Calculated properties

Compound & Space group & System & Theory & Remark & Result \\
\hline
BaYbSi4N7 & P63mc & - & hybrid DFT (HSE06) & - & theoretical E$_g$^dir 3.58 eV \\
cubic TiN (100) on tetragonal BaNb$_7$O$_9$ (001) & - & - & r²SCAN+rVV10 & - & work of interfacial separation 2.50 J/m^2; minimum distance across the interface d$_{min}$ 2.11 angstrom; contact potential difference -0.239 eV \\
monoclinic VCrRbS$_3$ & P2$_1$/m, no. 11 & - & DFT (r2SCAN) & - & occupation n_4p per Rb atom 6.0; mean energy of the filled rubidium 4p states measured from the valence band edge -11.84 eV; occupation n_3d per Cr atom 4.9; mean energy of the filled chromium 3d states measured from the valence band edge -2.12 eV; occupation n_3d per V atom 3.8; mean energy of the filled vanadium 3d states measured from the valence band edge -2.42 eV \\
cubic AlIrRuHf & F$\bar{4}$3m, no. 216 & - & DFT (r2SCAN) & - & formation energy -1.08 eV/atom \\
rhombohedral FeLa$_2$NaO$_6$ & R$\bar{3}$, no. 148 & - & DFT (r2SCAN) & - & hole eff. mass (directional harmonic avg.) 4.644 m₀; maximum local spin moment 2.492 μ_B \\
tetragonal HgMgTe$_2$ & I$\bar{4}$2d, no. 122 & - & r²SCAN+rVV10 shifted to the HSE06 gap & - & refractive index at 589 nm (E ⊥ c) 3.20; real part of the refractive index for E ∥ c at 589 nm 3.17 \\
Cs3LaF6 & C2/m & - & DFT (r2SCAN) & - & Bader partial charge averaged over Cs sites 0.92 e; Bader partial charge averaged over La sites 2.31 e; Bader partial charge averaged over F sites -0.84 e \\
triclinic C$_{18}$H$_{16}$IS$_8$ & P$\bar{1}$, no. 2 & - & r²SCAN+rVV10 & - & mean C Bader volume 9.9 Å³; mean H Bader volume 6.5 Å³; mean S Bader volume 23.4 Å³; mean I Bader volume 54.4 Å³ \\
Ag2CuP2O7 & C2/c & - & DFT (r2SCAN) & - & second-order elastic constant C$_{11}$ 98.2 GPa; second-order elastic constant C$_{12}$ 53.9 GPa; second-order elastic constant C$_{13}$ 64.6 GPa; second-order elastic constant C$_{22}$ 64.3 GPa; second-order elastic constant C$_{23}$ 52.3 GPa; second-order elastic constant C$_{33}$ 109 GPa \\
Ba2ZrF8 & Pnma & - & hybrid DFT (HSE06) & - & theoretical bandgap energy 8.47 eV \\
CdCo2F6 & P-31m & (10-10) surface, 9.0 Å film & DFT-PBEsol & - & surface IP 5.15 eV \\
KYGeS4 & P21 & - & r²SCAN+rVV10 & - & occupation n_3p per K atom 6.0; mean energy of the filled potassium 3p states measured from the valence band edge -12.79 eV; occupation n_4d per Y atom 1.7; occupation n_4s per Ge atom 1.1; mean energy of the filled germanium 4s states measured from the valence band edge -9.81 eV; occupation n_4p per Ge atom 2.2 \\
RhAu2Zn2 & Cmmm & - & DFT (r2SCAN) & - & Bader partial charge averaged over Rh sites -0.51 e; Bader partial charge averaged over Au sites -0.31 e; Bader partial charge averaged over Zn sites 0.57 e \\
rhombohedral Ni$_2$MnTi$_3$P$_6$O$_{24}$ & R3, no. 146 & - & r²SCAN+U & - & formation energy -2.56 eV/atom \\
Pb3Al2F12 & P21/c & - & DFT (r2SCAN) & - & occupation n_2p per F atom 5.7; mean energy of the filled fluorine 2p states measured from the valence band edge -2.72 eV \\
amorphous In77Ga17Sn6 oxide & - & - & r²SCAN with HSE06's shift & a learned potential made the glass & index of refraction (n) for 633 nm light 2.107 \\
Ba2Ag & P-3m1 & - & DFT (r2SCAN) & - & minimum optical phonon frequency ω$_{min}$ at the Γ point (imaginary modes negative) 52.34 cm⁻¹; phonon-limited basal-plane resistivity at 300 K 56.60 μΩ·cm; phonon-induced electrical resistivity in the c direction at 300 K 47.13 μΩ·cm; electron-phonon interaction constant lambda 0.405; electron mean free path at 300 K 5.084 nm \\
calcite-type CrBO$_3$ & - & at 300 K & r²SCAN+U & - & frequency ω at which the normalized cumulative κ$_L$ reaches 50% 148 cm⁻¹; frequency ω at which the normalized cumulative κ$_L$ reaches 90% 299 cm⁻¹ \\
cubic HgCu$_3$Rb$_4$F$_{12}$ & Im$\bar{3}$m, no. 229 & - & r²SCAN+U & - & spin splitting between the valence band edges 0.19 eV; conduction band edge splitting ΔE$_c$ between spin channels 0.32 eV \\
hexagonal Hg$_3$Li & P6$_3$/mmc, no. 194 & - & DFT (r2SCAN) & - & abs. cross section per particle volume (small sphere in water, 400–700 nm) 11 μm²/μm³; abs. cross section per particle volume (small sphere in water, 700–1350 nm) 3.6 μm²/μm³ \\
PaSbSe4 & C2/m & - & r²SCAN+rVV10 shifted to the HSE06 gap & - & refractive index extrapolated to infinite wavelength 3.06; electronic contribution to the dielectric constant 9.34; optical constant n at 589 nm 3.63; Δn(λ → ∞) 0.655; 589 nm birefringence 1.067; direct optical absorption onset E$_{onset}$ at 1 μm⁻¹ 2.11 eV \\
orthorhombic TiRaO$_3$ & Pbcm, no. 57 & - & hybrid DFT (HSE06) & - & cell volume per atom 17.0 Å³ per atom \\
La2CuAu & Amm2 & - & DFT (r2SCAN) & - & density of states at the Fermi level with spin-orbit coupling 0.64 per eV per atom \\
ScRhB4 & Cmmm & - & DFT (r2SCAN) & - & bulk modulus B 235 GPa \\